DFT results

PBEsol+DMFT predicts that In1 Mo3 (#223) has an electronic heat capacity coefficient γ of 5.788 mJ/(mol K²).
PBEsol+DMFT predicts that Co4 Nb1 Ta1 (#186) has an electronic heat capacity coefficient γ of 36.780 mJ/(mol K²).
PBEsol+DMFT gives marcasite-type ruthenium dinitride (RuN2) (+4.5% uniaxial strain parallel to [001]) an electronic heat capacity coefficient γ of 4.938 mJ/(mol K²).
PBEsol+DMFT predicts that Mo2 Re1 S3 Se3 (#8) has an electronic heat capacity coefficient γ of 9.918 mJ/(mol K²).
PBEsol+DMFT predicts that Au1 In1 Ni1 (#74) (-0.8% uniaxial strain parallel to [010]) has an electronic heat capacity coefficient γ of 3.666 mJ/(mol K²).
PBEsol+DMFT gives Co3 Ni1 Ta1 Ti1 (#160) an electronic heat capacity coefficient γ of 31.740 mJ/(mol K²).
PBEsol+DMFT gives As1 Cr3 (#223) an electronic heat capacity coefficient γ of 9.900 mJ/(mol K²).
PBEsol+DMFT gives D0a TaNi3 (+2% uniaxial strain parallel to [100]) an electronic heat capacity coefficient γ of 6.696 mJ/(mol K²).
PBEsol+DMFT predicts that Cu1 In4 O7 (#12) has an electronic heat capacity coefficient γ of 4.22 mJ/(mol K²).
PBEsol+DMFT gives Co3 Cu2 Ho1 (#191) an electronic heat capacity coefficient γ of 85.20 mJ/(mol K²).
PBEsol+DMFT gives Ag1 Ni1 S2 (#194) an electronic heat capacity coefficient γ of 8.428 mJ/(mol K²).
PBEsol+DMFT gives Cr1 Mn2 Ta2 Ti1 (#12) (using the Ta2CrMn2Co cell parameters) an electronic heat capacity coefficient γ of 20.418 mJ/(mol K²).